formula  space group  method  result
rhombohedral palladium indium selenide Pd<sub>3</sub>In<sub>2</sub>Se<sub>2</sub>  R-3m  r2SCAN  unit cell volume (hexagonal axes) 416.6 Å³; number of atoms in the cell 21
Mo2TaNbAs6  Cm  r2SCAN  unit cell volume (20 atoms) 369.3 Å³
YSc(BO3)2  R-3  r2SCAN  unit cell volume (hexagonal axes, Z = 3) 327.3 Å³
trigonal intermetallic NiCu<sub>10</sub>Al<sub>3</sub>  P3m1  EAM (force field)  unit cell volume 178.2 Å³; number of formula units Z 1
tetragonal CuMnSeBr  P4/nmm  PBE  unit cell volume 212.1 Å³; number of atoms in the cell 8; volume per atom 26.51 Å³
trigonal intermetallic Mo<sub>2</sub>Zn  P-3m1  PET-MAD-S 1.6 (machine-learned potential)  unit cell volume 45.16 Å³; number of formula units Z 1
tetragonal Hf<sub>3</sub>NbCN<sub>3</sub>  P4/mmm  BEEF-vdW  unit cell volume (8 atoms) 93.32 Å³
triclinic GaPOS<sub>3</sub>  P1  r2SCAN  unit cell volume 126.5 Å³; number of atoms in the cell 6
rhombohedral TaSi<sub>4</sub>C<sub>5</sub>  R3m  GFN1-xTB (tight binding)  unit cell volume (hexagonal axes, Z = 3) 353.3 Å³
anatase-type ZrO<sub>2</sub>  -  r2SCAN  unit cell volume (12 atoms) 172.3 Å³
tetragonal hafnium oxide Hf<sub>2</sub>O  P4<sub>2</sub>/mnm  PBEsol  unit cell volume 90.76 Å³; number of atoms in the cell 6; volume per atom 15.13 Å³
In2PSb  P-4m2  PBEsol  unit cell volume 119.2 Å³; number of formula units Z 1; volume per atom 29.80 Å³
hcp Cu  P63/mmc  PBEsol  unit cell volume (2 atoms) 22.73 Å³
tetragonal Al<sub>4</sub>NP<sub>2</sub>As  P-4m2  PBEsol  unit cell volume (8 atoms) 142.4 Å³
monoclinic Na<sub>3</sub>HfNbSi<sub>3</sub>O<sub>12</sub>  Cc  r2SCAN  unit cell volume 1042 Å³; number of atoms in the cell 80
rhombohedral Zn<sub>3</sub>NiTiSiO<sub>8</sub>  R3m  CHGNet 0.3.0 (machine-learned potential)  unit cell volume (hexagonal axes, Z = 3) 442.1 Å³; volume per atom 10.53 Å³